Crystal & Space group & Functional & Y 4d PDOS per atom integrated over occupied states & Y 4d-band center vs. E$_F$ (occupied states) [eV] & Pd 4d PDOS per atom integrated over occupied states & Pd 4d-band center vs. E$_F$ (occupied states) [eV] & P 3p PDOS per atom integrated over occupied states & P 3p-band center vs. E$_F$ (occupied states) [eV] \\
\hline
Y2Pd6P3 & P-62m & DFT (r2SCAN) & 2.0 & -3.18 & 9.2 & -3.69 & 3.7 & -4.75 \\